First-principles data

With Boltzmann equation in PET-OMat, on a structure that the potential relaxed and DFT didn't, with Na's mass set to 107.9, we obtain for NaFeO2 in No. 166 (temperature: 300, mass of: Na, mass: 107.9) an average κL at 300 K (MLIP, BTE, one element's mass modified) of 8.97 W/(m K), a κL along the highest-κL direction with one element's mass modified (BTE, MLIP, 300 K) of 9.75 W/(m K), a lowest directional κL at 300 K from the phonon Boltzmann transport equation using a machine-learning interatomic potential, with one element's mass modified of 7.40 W/(m K), a ratio of κph along the most conductive direction to that along the least conductive at 300 K with one element assigned a different mass (Boltzmann transport, ML force field) of 1.32, a MLIP-BTE mean phonon thermal conductivity κph at 300 K with no isotopic disorder and the atomic mass of one element replaced of 8.98 W/(m K) and a phonon ⟨Γ/ω⟩ at 300 K (MLIP, BTE, modified mass for one element) of 2.51 %.